First-principles data

DFT-r2SCAN predicts that lanthanum manganese gallium sulfide (La$_{3}$MnGaS$_{7}$) [P6$_{3}$] has a pressure dependence ∂ν$_{i}$/∂P of the highest-frequency vibration of 7.7 cm-1/GPa, a mode Grüneisen parameter γ(ω$_{max}$) of 1.19, a minimum mode Grüneisen parameter for frequencies at or above 50 cm-1 of 0.41 and a bulk modulus (K) of 59 GPa.
DFT-r2SCAN gives Ga$_{2}$PtIrCo$_{2}$Mn$_{2}$ [P$\bar{4}$m2] a Co–Ga nearest-neighbor distance of 2.56 angstrom, a Mn–Co nearest-neighbor distance of 2.56 angstrom, a Mn–Ir nearest-neighbor distance of 2.56 angstrom and a Pt–Ga nearest-neighbor distance of 2.58 angstrom.
r2SCAN+rVV10 gives rubidium strontium cerium sulfide (Rb$_{2}$SrCeS$_{4}$) [P2/m] a strontium electric field gradient (V$_{zz}$) of 3.89 ×10²¹ V/m², an electric field gradient asymmetry η at the strontium nucleus of 0.55, a Sr quadrupolar coupling magnitude of 28.7 MHz, a Sr NQR frequency ν$_{NQR}$ (highest line) of 4.66 MHz, a cerium electric field gradient (V$_{zz}$) of 10.3 ×10²¹ V/m² and an electric field gradient asymmetry η at the cerium nucleus of 0.71.
DFT-PBEsol gives Cu4GeSb3 [Pm-3m] (remark: without LO-TO splitting) a maximum zone-center phonon frequency (no LO-TO splitting) of 195 cm⁻¹.
DFT-r2SCAN predicts that strontium aluminum germanide (Sr$_{5}$Al$_{5}$Ge) [P$\bar{6}$m2] has a real part of the dielectric constant at a wavelength of 633 nm of 0.93 and an optical dielectric constant (imaginary part, 633 nm) of 21.
r2SCAN+rVV10 gives bismuth indium selenide (Bi$_{3}$InSe$_{6}$) [R3m] a Bi RMS displacement per axis at 0 K of 0.037 angstrom, an In RMS displacement per axis at 0 K of 0.045 angstrom and a Se RMS displacement per axis at 0 K of 0.045 angstrom.
DFT (LDA) predicts that an Ag dopant on a Rh site in RhP$_{3}$ (rhodium triphosphide) [Im$\bar{3}$] (1 in 8) (remark: doubtful: it includes the strain energy of another functional's geometry) has a substitutional energy of 3.90 eV.
r2SCAN with spin–orbit coupling gives ordered Sr$_{1.25}$Ca$_{0.75}$Si [Pm] (remark: The undoped crystal's own electrons and holes change the coefficient by 10 μV/K or more up to 10¹⁸ per cm³ at 600 K and up to 10¹⁹ at 900 K, and the second set's often at heavier doping and lower temperature too. Those values, of which some even have their sign reversed, hang on the gap, and on giving electrons and holes the same relaxation time. r2SCAN usually makes a gap too narrow. HSE06 gives these bands a gap of 0.84 eV) an undoped Seebeck coefficient α at 600 K (scattering rate ∝ DOS) of -557 uV/K and an undoped Seebeck coefficient α at 900 K (scattering rate ∝ DOS) of -368 uV/K.